Simulation summary

[r2SCAN with HSE06 band edges] triclinic Sr14Nb6O29 [P1, #1], Sr vacancy, site 1a: 0.62 0.88 0.24 (remark: The perfect crystal gains by a distortion that a defect or a carrier set off in another calculation, so it is probably unstable at 0 K, and these numbers are for the undistorted form): zero-phonon line (ZPL) for electron capture at q = -1 = 3.43 eV, Franck–Condon shift for electron capture at charge -1 = 1.67 eV, mean phonon energy of the q → q − 1 electron-capture transition with q = -1 = 57 meV, lower-bound Huang-Rhys factor for capture of an electron by the defect with charge -1 = 29.1, configuration-coordinate crossing-point barrier for electron capture by the -1 charge state = 0.46 eV, peak emission energy Eem for electron capture at charge -1 (if radiative) = 1.76 eV
[DD-RSH-CAM] 3R-molybdenum disulfide [R3m, #160], S vacancy, site 3a: 0 0 0.42: ZPL (h⁺ capture at q = -1) = 0.76 eV, Franck-Condon shift dFC for capture of a hole by a center of charge -1 = 0.10 eV, ⟨ħω⟩ (h⁺ capture, initial q = -1) = 27 meV, lower-bound Huang-Rhys factor for capture of a hole by the defect with charge -1 = 3.6, classical barrier for nonradiative hole capture in charge state -1 = 1.10 eV, emission peak energy for radiative hole capture in charge state -1 = 0.66 eV
[r2SCAN+rVV10 with HSE06 band edges] SrCa2P2 [P-3m1], Sr vacancy (remark: further charges may be stable): zero-phonon line (ZPL) for electron capture at q = -1 = 1.73 eV, Franck–Condon shift for electron capture at charge -1 = 0.38 eV, mean phonon energy of the q → q − 1 electron-capture transition with q = -1 = 26 meV, lower-bound Huang-Rhys factor for capture of an electron by the defect with charge -1 = 14.4, configuration-coordinate crossing-point barrier for electron capture by the -1 charge state = 1.21 eV, peak emission energy Eem for electron capture at charge -1 (if radiative) = 1.35 eV
[r2SCAN with HSE06 band edges] triclinic Y3CuO6 [P-1, #2], interstitial O (remark: further charges may be stable): ZPL (h⁺ capture at q = -1) = 1.77 eV, Franck-Condon shift dFC for capture of a hole by a center of charge -1 = 1.45 eV
[r2SCAN with HSE06 band edges] rhombohedral KAsF6 (potassium hexafluoroarsenate) [R-3m, #166], O substituting for F: ZPL (h⁺ capture at q = -1) = 4.75 eV, Franck-Condon shift dFC for capture of a hole by a center of charge -1 = 1.82 eV, ⟨ħω⟩ (h⁺ capture, initial q = -1) = 63 meV, lower-bound Huang-Rhys factor for capture of a hole by the defect with charge -1 = 28.8, classical barrier for nonradiative hole capture in charge state -1 = 1.18 eV, emission peak energy for radiative hole capture in charge state -1 = 2.93 eV
[r2SCAN+rVV10 with HSE06 band edges] CsLiHgS2 [Cmme], Li on Hg's site: zero-phonon line (ZPL) for electron capture at q = 0 = 2.38 eV, Franck–Condon shift for electron capture at charge 0 = 0.58 eV, mean phonon energy of the q → q − 1 electron-capture transition with q = 0 = 30 meV, lower-bound Huang-Rhys factor for capture of an electron by the defect with charge 0 = 19.6, configuration-coordinate crossing-point barrier for electron capture by the 0 charge state = 1.39 eV, peak emission energy Eem for electron capture at charge 0 (if radiative) = 1.80 eV
[r2SCAN with HSE06 band edges] 2H-silver aluminate, Ti substituting for Al (remark: further charges may be stable): ZPL (h⁺ capture at q = 0) = 2.23 eV, Franck-Condon shift dFC for capture of a hole by a center of charge 0 = 0.37 eV, ⟨ħω⟩ (h⁺ capture, initial q = 0) = 77 meV, lower-bound Huang-Rhys factor for capture of a hole by the defect with charge 0 = 4.8, classical barrier for nonradiative hole capture in charge state 0 = 2.36 eV, emission peak energy for radiative hole capture in charge state 0 = 1.87 eV
[r2SCAN+rVV10 with HSE06 band edges] orthorhombic GeAsS [Pnna, #52], N substituting for S: zero-phonon line (ZPL) for electron capture at q = 0 = 1.70 eV, Franck–Condon shift for electron capture at charge 0 = 0.32 eV, mean phonon energy of the q → q − 1 electron-capture transition with q = 0 = 34 meV, lower-bound Huang-Rhys factor for capture of an electron by the defect with charge 0 = 9.4, configuration-coordinate crossing-point barrier for electron capture by the 0 charge state = 1.45 eV, peak emission energy Eem for electron capture at charge 0 (if radiative) = 1.37 eV
[r2SCAN with HSE06 band edges] tetragonal SrCu2O2 [I4_1/amd, #141], Sr-on-Cu antisite (remark: further charges may be stable): ZPL (h⁺ capture at q = -1) = 2.80 eV, Franck-Condon shift dFC for capture of a hole by a center of charge -1 = 0.22 eV, emission peak energy for radiative hole capture in charge state -1 = 2.58 eV, emission linewidth at 300 K for hole capture by the -1 charge state = 0.25 eV
[HSE06] θ-alumina [C2/m, #12], N substituting for O, Wyckoff position 4i (0.5, 0, 0.76): ZPL (h⁺ capture at q = -1) = 3.30 eV, Franck-Condon shift dFC for capture of a hole by a center of charge -1 = 1.28 eV, ⟨ħω⟩ (h⁺ capture, initial q = -1) = 86 meV, lower-bound Huang-Rhys factor for capture of a hole by the defect with charge -1 = 15.0, classical barrier for nonradiative hole capture in charge state -1 = 0.80 eV, emission peak energy for radiative hole capture in charge state -1 = 2.02 eV
[r2SCAN with HSE06 band edges] orthorhombic Cd2ZnS3 [Imm2, #44], Ni substituting for Zn: zero-phonon line (ZPL) for electron capture at q = +1 = 2.06 eV, Franck–Condon shift for electron capture at charge +1 = 0.32 eV, mean phonon energy of the q → q − 1 electron-capture transition with q = +1 = 31 meV, lower-bound Huang-Rhys factor for capture of an electron by the defect with charge +1 = 10.2, configuration-coordinate crossing-point barrier for electron capture by the +1 charge state = 2.40 eV, peak emission energy Eem for electron capture at charge +1 (if radiative) = 1.74 eV
[HSE06] cubic Dy2O3 (dysprosium oxide) [Ia-3, #206], interstitial Co: ZPL (h⁺ capture at q = +1) = 3.06 eV, Franck-Condon shift dFC for capture of a hole by a center of charge +1 = 1.50 eV, emission peak energy for radiative hole capture in charge state +1 = 1.56 eV, emission linewidth at 300 K for hole capture by the +1 charge state = 0.73 eV